DFT results

Y3PO3 (C2/m, no. 12), p-type transport
functional: r2SCAN with spin–orbit coupling
highest power factor over relaxation time (with a coefficient of at least 100 microvolt per K, 300 K): 19 ×10¹⁰ W/(m K² s)

amorphous Si–Al–O–N (24.2 at.% Si, 16.8 at.% Al, 30.1 at.% O and 28.9 at.% N)
functional: r2SCAN+rVV10
remark: a learned potential made the glass
mean Born charge (Al): 2.78 e
mean Born charge (N): -2.25 e
mean Born charge (O): -1.93 e
mean Born charge (Si): 3.18 e

ordered La3PTe1.5Se0.5 (C2/m, no. 12)
functional: r2SCAN+rVV10
states at the Fermi level: 0.39 per eV per atom

Mg2ZrGeN4 (Pmn21)
functional: PBEsol
shear modulus (Hill average): 57.74 GPa
Young's modulus (Hill average): 152.0 GPa
Poisson's ratio (Hill average): 0.317
longitudinal speed of sound in a polycrystal: 7.035 km/s
transverse speed of sound in a polycrystal: 3.645 km/s

SrPtGe3 (strontium platinum germanide) (I4mm, no. 107)
functional: HSE06 with spin–orbit coupling
undoped Seebeck coefficient (a, 300 K): -4 μV/K
undoped Seebeck coefficient (a, 600 K): -9 μV/K
undoped Seebeck coefficient (a, 900 K): -15 μV/K
undoped Seebeck coefficient (c, 300 K): 2 μV/K
undoped Seebeck coefficient (c, 600 K): 4 μV/K
undoped Seebeck coefficient (c, 900 K): 7 μV/K

K2HfF6 (potassium hafnium fluoride) (Fm-3m, no. 225), (111)-oriented surface, outermost layer KF3, subsurface Hf, from the bulk band edges
functional: r²SCAN
surface electron affinity: 0.8 eV

GeSi5 (P2/c, no. 13)
functional: HSE06
volume: 21 Å³ per atom

CdBr2 (cadmium bromide) (R-3m, no. 166)
functional: r2SCAN+rVV10
rms displacement along one axis at 298 K (Cd): 0.147 Å
rms displacement along one axis at 298 K (Br): 0.138 Å

intermetallic ZrTaCr (Imma, no. 74)
functional: r²SCAN
mean Bader charge (Zr): 1.22 e
mean Bader charge (Ta): -0.70 e
mean Bader charge (Cr): -0.52 e

SbSiSe3 (P21/c), (010) surface
functional: r2SCAN+rVV10
surface energy: 0.4 J/m²

YTi2Rh3 (P4/mmm), (110) surface, 8.7 Å film
functional: HSE06
density of states within about 0.2 eV of the Fermi level: 0.607 states/eV per atom

Ca6RhPt (Amm2)
functional: r2SCAN+rVV10
interband ε2 (3 eV): 5.0
interband ε2 (5 eV): 3.0

Zn5SbO7F (P213, no. 198), ion: Mn2+
functional: r2SCAN+U, scaled to measurement
energy of Mn²⁺'s emission from r2SCAN+U: 2.53 eV

Si, N–S defect pair (N_i–S_Si)
functional: HSE06
remark: shallow levels aren't counted
highest stable charge: 1 e
lowest stable charge: 0 e

Ca-terminated CaZrO3(010) with a RuAl(110) overlayer
functional: r2SCAN+rVV10
remark: this method failed a lab check: a work of adhesion's change between two substrates
work of separation: 1.16 J/m²
work of adhesion (at most twice the metal's surface energy): 1.16 J/m²
contact angle: 125 degrees

CoMnS2 (cobalt manganese sulfide) (P-4m2, no. 115)
functional: r2SCAN+U+rVV10 and HSE06
strongest infrared line: 240 cm-1
strongest infrared line's intensity: 812 km/mol
total infrared intensity: 1174 km/mol
highest polar longitudinal frequency: 354 cm-1

Zr2Fe3Ge (zirconium iron germanide) (P63/mmc, no. 194), (10-12)-oriented surface, outermost layer Zr, subsurface 2 Fe, Zr and Fe
functional: r²SCAN
moment within spheres of topmost atoms (Zr): 0.56 μB
moment within spheres of topmost atoms (Fe): 2.75 μB

Au2CaSiTe4 (I222, no. 23)
functional: r2SCAN+rVV10
mean electron mass: 0.38 electron masses

Mg3PdAu5Zn3 (Imm2), +0.5% uniaxial strain along [100]
functional: HSEsol
theoretical band gap: 0.0 eV

LiCaAlN2 (lithium calcium aluminum nitride) (P21/c, no. 14), absolute temperature 600 K
functional: r²SCAN
lattice thermal conductivity: 4.8 W/(m K)
isotopically pure lattice thermal conductivity: 4.9 W/(m K)
lattice thermal conductivity in 100 nm grains: 3.8 W/(m K)
lattice thermal diffusivity: 1.5 mm²/s
isochoric heat capacity: 3.31 MJ/(m³ K)
heat capacity weighted anharmonic linewidth percent of frequency: 3.1

intermetallic TaRh2Au (P4/mmm, no. 123)
functional: r²SCAN
nearest neighbours (Rh–Au): 2.75 Å
nearest neighbours (Ta–Rh): 2.75 Å

NbFr2SeBr5 (I4mm, no. 107), neutral antisite Br on the Nb sublattice, 36 atoms/cell
functional: DD-PBE0
remark: doubtful
theoretical widest gap near the Fermi level: 2.100 eV

interface between Nb and 6H-SiC(000-1)
functional: r²SCAN
interface energy: 0.61 J/m²

Ga2BaGeSe6 (P1, no. 1), CB electrons
functional: HSE06 with spin–orbit coupling
Seebeck coefficient at 900 K (doping 1e+18 per cm³): -716 μV/K
Seebeck coefficient at 900 K (doping 1e+19 per cm³): -517 μV/K
Seebeck coefficient at 900 K (doping 1e+20 per cm³): -320 μV/K
Seebeck coefficient at 900 K (doping 1e+21 per cm³): -126 μV/K

DyMnO3 (Pnma), at 300 K
functional: r2SCAN+U
frequency below which heat is carried in 100 nm grains (50%): 81 cm-1
frequency below which heat is carried in 100 nm grains (90%): 403 cm-1

Mg2Au2Zn (Immm)
functional: r²SCAN
interband ε2 (0.5 eV): 75
interband ε2 (0.75 eV): 37
interband ε2 (1 eV): 16
interband ε2 (1.25 eV): 9.1
interband ε2 (1.5 eV): 6.8
interband ε2 (2 eV): 15

GaN (gallium nitride), Ti_i diffusion, q = +3, unpaired electrons: 1
functional: HSE06
remark: this method missed its lab check
migration barrier (within the (0 0 1) plane): 2.01 eV

ordered GeTe0.5Se0.5 (R3m, no. 160), Te-site F
functional: DD-RSH-CAM
transition level above valence band (0/-1): 0.01 eV
transition level below conduction band (0/-1): 0.35 eV

MgCaSrPAs (Cmc21, no. 36), under 1.5 GPa pressure
functional: r²SCAN
lowest optical phonon at the zone centre (negative if imaginary): 83.76 cm⁻¹

interface between Ca2N and β-Ga2O3(-201)
functional: r²SCAN
interface energy: -4.99 J/m²

BiInWO6 (bismuth indium tungsten oxide) (P-31c, no. 163), CB electrons
functional: HSE06 with spin–orbit coupling
Seebeck coefficient at 300 K (doping 1e+18 per cm³): -524 μV/K
Seebeck coefficient at 300 K (doping 1e+19 per cm³): -328 μV/K
Seebeck coefficient at 300 K (doping 1e+20 per cm³): -148 μV/K
Seebeck coefficient at 300 K (doping 1e+21 per cm³): -41 μV/K

Cs2HgPu3O12 (cesium mercury plutonium oxide) (P-1, no. 2)
functional: r2SCAN+U
energy above hull: 40 meV/atom
density: 7.05 g/cm³